First-principles data

With a search for hops corrected in HSE06 (with a learned potential, which alone relaxed some or all structures), we obtain for CdZn3O4 (cadmium zinc oxide) (Pmn2_1) (ion: Cu, by: interstitial, directions: 1) a HSE06 diffusion barrier for interstitial copper along the most favourable path of 0.538 eV.